Simulation summary

At the r2SCAN + SOC level, AgTaTeO₆ (P-31c, #163) (remark: The undoped crystal's own electrons and holes change the coefficient by 10 μV/K or more up to 10¹⁹ per cm³ at 900 K, and the second set's often at heavier doping and lower temperature too. Those values, of which some even have their sign reversed, hang on the gap, and on giving electrons and holes the same relaxation time. r2SCAN usually makes a gap too narrow. HSE06 gives these bands a gap of 2.26 eV) shows a Seebeck coefficient at zero doping and T = 600 K of -659 μV K⁻¹ and a Seebeck coefficient at zero doping and T = 900 K of -496 μV K⁻¹.
According to r2SCAN + SOC, Sr₅Sb₃F (I4/mcm, #140) (remark: The undoped crystal's own electrons and holes change the coefficient by 10 μV/K or more up to 10¹⁸ per cm³ at 900 K, and the second set's often at heavier doping and lower temperature too. Those values hang on the gap, and on giving electrons and holes the same relaxation time. r2SCAN usually makes a gap too narrow. HSE06 gives these bands a gap of 0.99 eV) has a thermopower S (undoped, a direction, 600 K) of 177 μV K⁻¹, a thermopower S (undoped, a direction, 900 K) of 98 μV K⁻¹, a thermopower S (undoped, c direction, 600 K) of -520 μV K⁻¹ and a thermopower S (undoped, c direction, 900 K) of -425 μV K⁻¹.
According to HSE06 + SOC, HgZn₂Te₃ (Cc, #9) has a Seebeck coefficient at zero doping and T = 600 K of -630 μV K⁻¹ and a Seebeck coefficient at zero doping and T = 900 K of -404 μV K⁻¹.
According to r2SCAN + SOC, Zn₂Sn₂Sb₃As (C2, #5) (remark: The undoped crystal's own electrons and holes change the coefficient by 10 μV/K or more up to 10¹⁸ per cm³ at 300 K, up to 10¹⁹ at 600 K and up to 10²⁰ at 900 K, and the second set's often at heavier doping and lower temperature too. Those values, of which some even have their sign reversed, hang on the gap, and on giving electrons and holes the same relaxation time. r2SCAN usually makes a gap too narrow. HSE06 gives these bands a gap of 0.35 eV) has an undoped Seebeck coefficient along the best-conducting direction at 600 K of -66 μV K⁻¹, an undoped Seebeck coefficient along the best-conducting direction at 900 K of -63 μV K⁻¹, a thermoelectric power of the undoped crystal along its second-best conducting axis at 600 K of -99 μV K⁻¹ and a thermoelectric power of the undoped crystal along its second-best conducting axis at 900 K of -83 μV K⁻¹.
According to HSE06 + SOC, Cu2HgSiTe3S (Cm) has an undoped Seebeck coefficient along the best-conducting direction at 600 K of -34 μV K⁻¹, an undoped Seebeck coefficient along the best-conducting direction at 900 K of -98 μV K⁻¹, a thermoelectric power of the undoped crystal along its second-best conducting axis at 600 K of -342 μV K⁻¹, a thermoelectric power of the undoped crystal along its second-best conducting axis at 900 K of -247 μV K⁻¹, a Seebeck coefficient S of the undoped material at 600 K along the principal axis of lowest conductivity of -331 μV K⁻¹ and a Seebeck coefficient S of the undoped material at 900 K along the principal axis of lowest conductivity of -204 μV K⁻¹.
At the r2SCAN + SOC level, Ba₂CaPd₃O₆ (Fmmm, #69) shows a Seebeck coefficient at zero doping and T = 900 K of -173 μV K⁻¹.
At the r2SCAN + SOC level, MgZrN₂ (Pnma, #62) shows a thermopower S (undoped, a direction, 900 K) of -395 μV K⁻¹ and an intrinsic Seebeck coefficient along the b axis at 900 K of 295 μV K⁻¹.
At the r2SCAN + SOC level, SrMg₂Bi₂ (P-3m1, #164) (remark: The undoped crystal's own electrons and holes change the coefficient by 10 μV/K or more up to 10¹⁸ per cm³ at 600 K and up to 10¹⁹ at 900 K, and the second set's often at heavier doping and lower temperature too. Those values hang on the gap, and on giving electrons and holes the same relaxation time. r2SCAN usually makes a gap too narrow. HSE06 gives these bands a gap of 0.50 eV) shows a thermopower S (undoped, a direction, 300 K) of -291 μV K⁻¹, a thermopower S (undoped, a direction, 600 K) of -206 μV K⁻¹, a thermopower S (undoped, a direction, 900 K) of -173 μV K⁻¹, a thermopower S (undoped, c direction, 300 K) of 518 μV K⁻¹, a thermopower S (undoped, c direction, 600 K) of 331 μV K⁻¹ and a thermopower S (undoped, c direction, 900 K) of 235 μV K⁻¹.